First-principles data

r²SCAN predicts that Y$_5$Pt$_2$Bi (I4/mcm) has an unscreened plasma energy of the conduction electrons of 1.94 eV, a minimum unscreened plasma energy over polarizations of 1.89 eV, a lowest-energy plasmon of 12.77 eV, a LSPR quality factor −ε′/ε″ (λ = 633 nm) of 0.14, a solar absorptance at zero transmittance of 48 % and a T$_{vis}$ of a 10 nm film of 41 %. r²SCAN gives Y$_2$RhIrGa (Imm2) an unscreened plasma energy of the conduction electrons of 3.60 eV, a minimum unscreened plasma energy over polarizations of 2.47 eV, a lowest-energy plasmon of 12.72 eV, a solar absorptance at zero transmittance of 45 %, a T$_{vis}$ of a 10 nm film of 35 % and a hyperbolic window width of 0.00 eV. r²SCAN predicts that YMg5Ir2 (Immm) has an unscreened plasma energy of the conduction electrons of 4.40 eV, a minimum unscreened plasma energy over polarizations of 4.08 eV, a lowest-energy plasmon of 12.10 eV, a LSPR quality factor −ε′/ε″ (λ = 633 nm) of 0.45, a solar absorptance at zero transmittance of 35 % and a T$_{vis}$ of a 10 nm film of 27 %. r²SCAN gives Zr$_2$IrP (P2$_1$/m) an unscreened plasma energy of the conduction electrons of 3.34 eV, a minimum unscreened plasma energy over polarizations of 2.77 eV, a lowest-energy plasmon of 17.74 eV, a solar absorptance at zero transmittance of 48 %, a T$_{vis}$ of a 10 nm film of 27 % and a hyperbolic window width of 0.00 eV. r²SCAN gives V$_4$Mo$_5$ (C2/m) an unscreened plasma energy of the conduction electrons of 5.91 eV, a minimum unscreened plasma energy over polarizations of 5.68 eV, a lowest-energy plasmon of 11.17 eV, a LSPR quality factor −ε′/ε″ (λ = 633 nm) of 0.05, a solar absorptance at zero transmittance of 33 % and a T$_{vis}$ of a 10 nm film of 14 %. r²SCAN predicts that La$_3$RhIrPtSn$_3$ (P-6) has an unscreened plasma energy of the conduction electrons of 2.90 eV, a minimum unscreened plasma energy over polarizations of 2.65 eV, a lowest-energy plasmon of 13.72 eV, a solar absorptance at zero transmittance of 50 %, a T$_{vis}$ of a 10 nm film of 25 % and a hyperbolic window width of 0.00 eV. r2SCAN+rVV10 gives LaRuGeO (P4/nmm) an unscreened plasma energy of the conduction electrons of 2.93 eV, a minimum unscreened plasma energy over polarizations of 0.48 eV, a lowest-energy plasmon of 14.04 eV, a solar absorptance at zero transmittance of 63 %, a T$_{vis}$ of a 10 nm film of 45 % and a hyperbolic window width of 0.11 eV. r²SCAN gives TaPd$_2$Cu (Pmmn) an unscreened plasma energy of the conduction electrons of 4.06 eV, a minimum unscreened plasma energy over polarizations of 3.42 eV, a lowest-energy plasmon of 23.04 eV, a solar absorptance at zero transmittance of 45 %, a T$_{vis}$ of a 10 nm film of 17 % and a hyperbolic window width of 0.00 eV. r²SCAN gives YbRh$_2$SiP (I4mm) an unscreened plasma energy of the conduction electrons of 3.43 eV, a minimum unscreened plasma energy over polarizations of 3.14 eV, a lowest-energy plasmon of 17.11 eV, a LSPR quality factor −ε′/ε″ (λ = 633 nm) of 0.18, a solar absorptance at zero transmittance of 44 % and a T$_{vis}$ of a 10 nm film of 31 %. r²SCAN gives Y6C3Cl5 (C2/m) an unscreened plasma energy of the conduction electrons of 2.13 eV, a minimum unscreened plasma energy over polarizations of 0.63 eV, a lowest-energy plasmon of 1.02 eV, an energy width of the transparent range above the plasmon of 0.37 eV, a solar absorptance at zero transmittance of 74 % and a T$_{vis}$ of a 10 nm film of 63 %. r²SCAN predicts that Pt$_2$FeAl (P4/mmm) has an unscreened plasma energy of the conduction electrons of 4.72 eV, a minimum unscreened plasma energy over polarizations of 4.66 eV, a lowest-energy plasmon of 17.32 eV, a LSPR quality factor −ε′/ε″ (λ = 633 nm) of 0.22, a solar absorptance at zero transmittance of 37 % and a T$_{vis}$ of a 10 nm film of 20 %. r²SCAN gives Ag$_5$Ga$_3$ (Pmm2) an unscreened plasma energy of the conduction electrons of 7.34 eV, a minimum unscreened plasma energy over polarizations of 6.91 eV, a lowest-energy plasmon of 9.42 eV, a LSPR quality factor −ε′/ε″ (λ = 633 nm) of 1.5, a solar absorptance at zero transmittance of 19 % and a T$_{vis}$ of a 10 nm film of 22 %. r²SCAN gives Sc$_6$SiS$_4$ (Cmcm) an unscreened plasma energy of the conduction electrons of 2.23 eV, a minimum unscreened plasma energy over polarizations of 1.89 eV, a lowest-energy plasmon of 18.67 eV, a LSPR quality factor −ε′/ε″ (λ = 633 nm) of 0.52, a solar absorptance at zero transmittance of 45 % and a T$_{vis}$ of a 10 nm film of 50 %. r²SCAN predicts that DyAgPb (P6$_3$mc) has an unscreened plasma energy of the conduction electrons of 1.91 eV, a minimum unscreened plasma energy over polarizations of 1.36 eV, a lowest-energy plasmon of 12.75 eV, a solar absorptance at zero transmittance of 48 %, a T$_{vis}$ of a 10 nm film of 18 % and a hyperbolic window width of 0.00 eV. r²SCAN gives Y$_{12}$Ni$_5$Ga (Immm) an unscreened plasma energy of the conduction electrons of 1.75 eV, a minimum unscreened plasma energy over polarizations of 1.68 eV, a lowest-energy plasmon of 12.52 eV, a LSPR quality factor −ε′/ε″ (λ = 633 nm) of 0.13, a solar absorptance at zero transmittance of 43 % and a T$_{vis}$ of a 10 nm film of 27 %. r²SCAN gives Mn₄YB (P6/mmm) an unscreened plasma energy of the conduction electrons of 2.48 eV, a minimum unscreened plasma energy over polarizations of 1.32 eV, a lowest-energy plasmon of 14.45 eV, a solar absorptance at zero transmittance of 46 %, a T$_{vis}$ of a 10 nm film of 26 % and a hyperbolic window width of 0.00 eV. r²SCAN gives LiTiTe$_2$ (P-3m1) an unscreened plasma energy of the conduction electrons of 1.21 eV, a minimum unscreened plasma energy over polarizations of 0.65 eV, a lowest-energy plasmon of 1.14 eV, an energy width of the transparent range above the plasmon of 0.00 eV, a solar absorptance at zero transmittance of 65 % and a T$_{vis}$ of a 10 nm film of 45 %. r2SCAN+rVV10 gives AuBi$_3$ (P2$_1$/m) an unscreened plasma energy of the conduction electrons of 5.35 eV, a minimum unscreened plasma energy over polarizations of 4.31 eV, a lowest-energy plasmon of 13.96 eV, a LSPR quality factor −ε′/ε″ (λ = 633 nm) of 0.69, a solar absorptance at zero transmittance of 25 % and a T$_{vis}$ of a 10 nm film of 13 %. r²SCAN predicts that Ta$_4$Ir$_2$N (Fd-3m) has an unscreened plasma energy of the conduction electrons of 2.63 eV, a lowest-energy plasmon of 23.25 eV, a LSPR quality factor −ε′/ε″ (λ = 633 nm) of 0.22, a solar absorptance at zero transmittance of 39 %, a T$_{vis}$ of a 10 nm film of 25 % and an average interband dielectric loss factor ε″ over the 800–2500 nm band of 56. r²SCAN predicts that RhIn$_2$Sn (Cmcm) has an unscreened plasma energy of the conduction electrons of 4.44 eV, a minimum unscreened plasma energy over polarizations of 4.10 eV, a lowest-energy plasmon of 13.24 eV, a LSPR quality factor −ε′/ε″ (λ = 633 nm) of 0.10, a solar absorptance at zero transmittance of 37 % and a T$_{vis}$ of a 10 nm film of 17 %. r²SCAN gives Co$_5$PdS$_8$ (F-43m) an unscreened plasma energy of the conduction electrons of 1.42 eV, a lowest-energy plasmon of 22.13 eV, a solar absorptance at zero transmittance of 54 %, a T$_{vis}$ of a 10 nm film of 31 % and an average interband dielectric loss factor ε″ over the 800–2500 nm band of 25. r²SCAN gives La$_2$Rh$_5$Zn$_2$Sn (P4/mbm) an unscreened plasma energy of the conduction electrons of 3.78 eV, a minimum unscreened plasma energy over polarizations of 3.03 eV, a lowest-energy plasmon of 11.35 eV, a solar absorptance at zero transmittance of 46 %, a T$_{vis}$ of a 10 nm film of 25 % and a hyperbolic window width of 0.00 eV. r²SCAN predicts that YIr$_5$Si$_2$ (Immm) has an unscreened plasma energy of the conduction electrons of 4.61 eV, a minimum unscreened plasma energy over polarizations of 3.95 eV, a lowest-energy plasmon of 21.14 eV, a LSPR quality factor −ε′/ε″ (λ = 633 nm) of 0.02, a solar absorptance at zero transmittance of 40 % and a T$_{vis}$ of a 10 nm film of 23 %. r²SCAN gives NiPdP (P4/nmm) an unscreened plasma energy of the conduction electrons of 4.45 eV, a lowest-energy plasmon of 19.17 eV, a solar absorptance at zero transmittance of 43 %, a T$_{vis}$ of a 10 nm film of 40 %, a hyperbolic window width of 0.00 eV and an average interband dielectric loss factor ε″ over the 800–2500 nm band of 31.